DFT results

Calculations on epsilon-FeSi (P213) with DFT (r2SCAN) yield a cell volume (8 atoms) of 85.45 Å³.

Calculations on Ti2Re (I4/mmm) with DFT (r2SCAN) yield a cell volume of 96.24 Å³, a number of formula units Z of 2 and a volume per atom of 16.04 Å³.

Calculations on Mg2NF (I41/amd) with r2SCAN+D3(BJ) yield a cell volume (Z = 4) of 171.0 Å³.

With PET-MAD-S 1.6 (machine-learned potential), we obtain for hR24-tungsten triboride a cell volume (hexagonal axes) of 219.8 Å³ and a number of atoms in the cell of 24.

Calculations on Zn4BiTeSBr (I-4m2) with MACE-MPA-0 (machine-learned potential) yield a cell volume (16 atoms) of 380.8 Å³.

Calculations on K2MgZnSTe2 (Cm) with DFT-LDA yield a cell volume (Z = 2) of 405.3 Å³ and a volume per atom of 28.95 Å³.

Calculations on fcc cobalt with DFT (PBE) yield a cell volume (4 atoms) of 43.63 Å³.

Calculations on NbZn2Al (P4/mmm) with DFT (r2SCAN) yield a cell volume (4 atoms) of 60.17 Å³.

Calculations on BiAlSiO5 (P-1) with DFT (PBE) yield a cell volume (16 atoms) of 184.5 Å³.

Calculations on Pd4In3 (I4/mmm) with MACE-MPA-0 (machine-learned potential) yield a cell volume of 255.1 Å³ and a number of formula units Z of 2.

Calculations on Sr12Al14O33 (S12A7) (I-4) with DFT (r2SCAN) yield a cell volume of 1869 Å³ and a number of atoms in the cell of 118.

Calculations on CaSrSn2O6 (I-42m) with MACE-MPA-0 (machine-learned potential) yield a cell volume (20 atoms) of 266.8 Å³.